DFT-PBEsol run on AgCuIn2Se2S2 [P1] finished: unit cell volume = 190.9 Å³, number of formula units Z = 1, volume per atom = 23.86 Å³
SevenNet-0 (machine-learned potential) run on B2 MnPd [Pm-3m] (remark: not the ground state) finished: unit cell volume = 30.60 Å³, number of atoms in the cell = 2, volume per atom = 15.30 Å³
MS2 run on MnBa2TeO6 [Fm-3m, no. 225] finished: unit cell volume = 551.9 Å³, number of atoms in the cell = 40, volume per atom = 13.80 Å³
DFT-PBE run on InP finished: unit cell volume (8 atoms) = 211.4 Å³
DFT-r2SCAN run on Ni4Co [I4/m, no. 87] finished: unit cell volume (10 atoms) = 105.4 Å³
DFT-r2SCAN run on Co3Na3Ge2O10 [C2/m, no. 12] finished: unit cell volume = 379.1 Å³, number of atoms in the cell = 36, volume per atom = 10.53 Å³
MACE-MPA-0 (machine-learned potential) run on Al3Ti [Pmm2, no. 25] finished: unit cell volume (4 atoms) = 64.47 Å³
DFT-PBEsol run on PdNi3PtY [Imma, no. 74] finished: unit cell volume (24 atoms) = 355.8 Å³, volume per atom = 14.83 Å³
DFT-r2SCAN run on VNb3Mg2N6 [P6_3/mcm, no. 193] finished: unit cell volume (24 atoms) = 239.8 Å³, volume per atom = 9.990 Å³
DFT-PBEsol run on ordered In0.5Al0.5 [R-3m, no. 166] finished: unit cell volume (hexagonal axes) = 126.0 Å³, number of atoms in the cell = 6
PET-OMat-S (machine-learned potential) run on KNaMnH6 [I-4m2] finished: unit cell volume = 241.2 Å³, number of atoms in the cell = 18
r²SCAN+U run on CuLaO3 [Pnma, no. 62] finished: unit cell volume (Z = 4) = 231.0 Å³
MACE-MPA-0 (machine-learned potential) run on TlLi2AsBr6 [R-3, no. 148] finished: unit cell volume (hexagonal axes) = 970.6 Å³, number of atoms in the cell = 30
DFT-PBE run on Ta4Ge3C [P-43m, no. 215] finished: unit cell volume = 172.4 Å³, number of formula units Z = 1, volume per atom = 21.55 Å³
MACE-MPA-0+D3(BJ) (machine-learned potential) run on ordered Ga0.5Al0.5P0.25Sb0.75 [Pm, no. 6] finished: unit cell volume = 212.1 Å³, number of atoms in the cell = 8
PET-OMAD-S (machine-learned potential) run on Zn4SeTe3 [R3m, no. 160] finished: unit cell volume (hexagonal axes) = 637.8 Å³, number of formula units Z = 3